## AcB3O6 (Ibam, #72)
DFT (r2SCAN) results
formation enthalpy: -2.97 eV atom⁻¹

## Na2ZnNb4O8 (R-3m)
hybrid DFT (HSE06) results
formation enthalpy: -2.25 eV atom⁻¹

## Al4Y4O11 (P1, #1)
DFT (r2SCAN) results
formation enthalpy: -3.46 eV atom⁻¹

## dimolybdenum nitride (Pmmn, #59)
SevenNet-0 (machine-learned potential) results
formation enthalpy: -0.36 eV atom⁻¹
experimental value: Mo2N (phase not stated): formation enthalpy -19.5 kcal/mol (298.15 K, combustion calorimetry)

## Ru2CoV (P4/mmm, #123)
DFT (r2SCAN) results
formation enthalpy: -0.08 eV atom⁻¹

## Ba2SrPbO5 (P-42m)
DFT-PBEsol results
formation enthalpy: -2.07 eV atom⁻¹

## CuWO4 (P21/c)
r2SCAN+U results
formation enthalpy: -1.67 eV atom⁻¹
experimental value: CuWO4 (P-1): formation enthalpy -1.9088 eV/atom (298 K)

## AgCoS2 (R3m)
DFT (r2SCAN) results
formation enthalpy: -0.36 eV atom⁻¹

## BiMnNi6 (Fm-3m, #225), 1/1 superlattice
DFT (r2SCAN) results
remark: doubtful: it includes the strain energy of another functional's geometry
formation enthalpy: 0.06 eV atom⁻¹

## AlGaZn2Ca (Imm2, #44)
DFT (r2SCAN) results
formation enthalpy: -0.38 eV atom⁻¹

## Cu2CdSnS2Se2 (P1), P1 order with 50% unlike pairs
DFT-PBEsol results
formation enthalpy: -0.37 eV atom⁻¹

## Mn6LaAs4 (P-6m2, #187)
DFT (r2SCAN) results
formation enthalpy: -0.56 eV atom⁻¹